Computed values

Crystal  Functional  Result
hexagonal LiO(0001) on corundum-type Mg4Nb2O9(0001)  r2SCAN+rVV10 with HSE06 band edges  Ev(LiO) - Ev(Mg4Nb2O9) 2.88 eV; Ec(LiO) - Ec(Mg4Nb2O9) 1.99 eV
Fm-3m LiCl(100) on I41/a BaWO4(101), fit 2  r2SCAN+rVV10 with HSE06 band edges  Ev(LiCl) - Ev(BaWO4) 0.348 eV; Ec(LiCl) - Ec(BaWO4) 2.02 eV
monoclinic Pb2O3(100) on trigonal Si3N4(10-10)  r2SCAN+rVV10 with HSE06 band edges  Ev(Pb2O3) - Ev(Si3N4) -1.04 eV; Ec(Pb2O3) - Ec(Si3N4) -5.19 eV
P4/nmm Ba2OTe(001) on P21/m ZrSe3(001)  r2SCAN+rVV10 with HSE06 band edges  Ev(Ba2OTe) - Ev(ZrSe3) 0.906 eV; Ec(Ba2OTe) - Ec(ZrSe3) 2.38 eV